Simulation summary

Within r²SCAN, CaPtIn$_2$ in Cmcm is found to have a density of 8.52 g/cc, an energy above the convex hull of competing phases of -52 meV/atom, a cohesive energy per atom of 3.96 eV per atom and an electronic DOS g(E$_F$) of 0.40 per eV per atom.

amorphous (Al$_{0.5}$B$_{0.5}$)$_2$O$_3$ was studied in r²SCAN+rVV10 (remark: a learned potential made the glass), where its density equals 2.547 g/cc, its Young's modulus E equals 86.632 GPa, its ⟨CN_cation⟩ equals 3.854, its average bond length d$_{avg}$ equals 1.638 Å and its energy of formation from the elements equals -2.855 eV per atom.

Measurements on Ag2ZnSiS4 (Pc) find a density of 4.366 g/cm³ (monoclinic, calculated from X-ray cell). Within r²SCAN+rVV10, wurtzite-kesterite Ag$_2$ZnSiS$_4$ is found to have a density of 4.42 g/cc, an energy above the convex hull of competing phases of -12 meV/atom and a cohesive energy per atom of 3.75 eV per atom.

Within GGA-PBEsol, TaMn3Cr2 in Cmmm is found to have a density of 10.49 g/cc, a nearest-neighbor distance averaged over all atoms of 2.409 Å, a lattice constant a of 4.056 Å, a cell parameter along the b axis of 12.13 Å, a cell parameter along the c axis of 2.895 Å and an average nearest-neighbor distance around Cr (CN = 8) of 2.472 Å.